Computed values

Crystal, Space group, Case, Method, Remark, Result
monoclinic zirconium oxide, -, niobium atom occupying a zirconium lattice site complexed with a silicon atom occupying a zirconium lattice site, DFT (r2SCAN), -, binding energy (positive if they attract) (Nb_Zr(+1) + Si_Zr(+1) → Nb_Zr–Si_Zr(+2)) 0.20 eV; binding energy (positive if they attract) (Nb_Zr(+1) + Si_Zr(0) → Nb_Zr–Si_Zr(+1)) 0.36 eV; binding energy (positive if they attract) (Nb_Zr(0) + Si_Zr(0) → Nb_Zr–Si_Zr(0)) 0.11 eV; binding energy (positive if they attract) (Nb_Zr(-1) + Si_Zr(0) → Nb_Zr–Si_Zr(-1)) 0.09 eV
RaEu2F8, C2/m, 151Eu Mössbauer spectrum, DFT (r2SCAN), -, isomer shift against EuF3 (Eu) 1.9 mm/s
zinc metagermanate, Amm2, -, DFT (r2SCAN), -, distance to the next valence band 0.89 eV
amorphous Si84C16 at 2.512 g/cm³, -, -, r2SCAN+rVV10, a learned potential made the glass, harmonic heat capacity (100 K) 0.261 J/(g K); harmonic heat capacity (150 K) 0.431 J/(g K); harmonic heat capacity (200 K) 0.563 J/(g K); harmonic heat capacity (250 K) 0.660 J/(g K); harmonic heat capacity (300 K) 0.730 J/(g K); harmonic heat capacity (400 K) 0.818 J/(g K)
Nb6PtAl, Pm-3, -, PET-MAD-S 1.6 (machine-learned potential), without LO-TO splitting, highest zone-center phonon 273 cm-1
Al4PAs3, P-4m2, +3% biaxial strain in the (001) plane, PET-MAD-S 1.6+D3(BJ) (machine-learned potential), -, mean lattice thermal conductivity at 300 K 55.50 W/(m K); lattice thermal conductivity across the c axis at 300 K 62.34 W/(m K); lattice thermal conductivity along the c axis at 300 K 41.82 W/(m K); mean lattice thermal conductivity at 300 K with a single isotope of each element 55.50 W/(m K)
"tetragonal LaOF(100) with a tetragonal La2O2Te(103) overlayer, coincidence cell 2", -, -, r2SCAN+rVV10, -, work of separation 0.730 J/m²; shortest distance across 2.35 Å; interface dipole 1.17 eV
tetragonal BaTe3(100) with a tetragonal Ca4As2O(101) overlayer, -, -, r2SCAN+rVV10 with HSE06 band edges, -, valence offset (film less substrate) 0.679 eV; conduction offset (film less substrate) 1.16 eV
C5H7N5O2S, P21/c, -, r2SCAN+rVV10, -, energy above hull 360 meV/atom; cohesive energy 4.46 eV/atom; density 1.62 g/cm³
Al2Ba2LaSb4, C2/m, -, r2SCAN+rVV10, -, shear modulus 18.7 GPa; Young's modulus 48.3 GPa; Poisson ratio 0.29; density 5.34 g/cm³; hydrostatic bulk modulus 38.5 GPa; universal anisotropy index 0.27
B2Co3Ti, P6/mmm, -, DFT (r2SCAN), -, absorption of a small sphere in water (400 to 700 nm) 14 μm²/μm³; absorption of a small sphere in water (700 to 1350 nm) 3.8 μm²/μm³
IrO9V3, C2/c, native oxygen interstitial, hybrid DFT (HSE06), further charges may be stable, transition level above valence band (-1/-2) 0.56 eV; transition level below conduction band (-1/-2) 1.11 eV
Ga2Na5, R-3m, on the lattice of Na5Sn2, DFT (r2SCAN), -, theoretical band gap 0.00 eV
FrMnSe2, C2/c, -, r2SCAN+rVV10, -, volume 33.4 Å³/atom
LaPTe, Pnma, -, r2SCAN+rVV10, -, field gradient Vzz (P) -12.6 ×10²¹ V/m²; field gradient's asymmetry (P) 0.61
Ru9Sb8Zn7, Fm-3m, -, DFT (r2SCAN), -, absorption of a small sphere in water (400 to 700 nm) 11 μm²/μm³; absorption of a small sphere in water (700 to 1350 nm) 6.4 μm²/μm³